Computed values

We ran PBEsol on Mg1 Si1 Zn1 (space group P4_2/mmc, #131) (1 + 1 superlattice) and found that its atomic volume is 18.7 Å³/atom.